[r²SCAN shifted to the HSE06 gap] orthorhombic AlCe3S6 (Cmc2_1): refractive index at long wavelengths = 2.22, electronic permittivity = 4.92, refractive index at 589 nm = 2.30, birefringence at long wavelengths = 0.036, birefringence at 589 nm = 0.044, onset of direct absorption at 1 per μm = 2.76 eV
[r²SCAN] rhombohedral LaRh4Y3 (R-3m): states at the Fermi level per eV per atom of its element (La 5d) = 0.40, states at the Fermi level per eV per atom of its element (La 4f) = 0.042, states at the Fermi level per eV per atom of its element (Y 4d) = 0.39, states at the Fermi level per eV per atom of its element (Rh 4d) = 0.63
[r²SCAN + SOC] trigonal HgSSn (P3m1) (remark: The undoped crystal's own electrons and holes change the coefficient by 10 μV/K or more up to 10¹⁹ per cm³ at 600 K and up to 10¹⁹ at 900 K, and the second set's often at heavier doping and lower temperature too. Those values, of which some even have their sign reversed, hang on the gap, and on giving electrons and holes the same relaxation time. r2SCAN usually makes a gap too narrow. HSE06 gives these bands a gap of 0.62 eV): undoped Seebeck coefficient (300 K) = -117 μV/K, undoped Seebeck coefficient (600 K) = -85 μV/K, undoped Seebeck coefficient (900 K) = -74 μV/K
[HSE] tetragonal cobalt oxyfluoride (P4_12_12), ferromagnetic alignment: net magnetic moment = 0.67 μB/atom